Computed values

r2SCAN run on CaNi2GeN [Cmcm] finished: energy above hull = 71 meV/atom, cohesive energy = 4.55 eV/atom, states at Fermi level = 0.47 per eV per atom, unenhanced Sommerfeld coefficient = 5.50 mJ/(mol K²), density = 5.97 g/cm³
r2SCAN run on monoclinic LuYO₂(O₂) [Cm] finished: vibrational entropy (50 K) = 6.6 J/(mol K), vibrational entropy (100 K) = 27.0 J/(mol K), vibrational entropy (200 K) = 75.0 J/(mol K), vibrational entropy (298 K) = 117.6 J/(mol K), vibrational entropy (600 K) = 208.8 J/(mol K), vibrational entropy (1000 K) = 282.0 J/(mol K)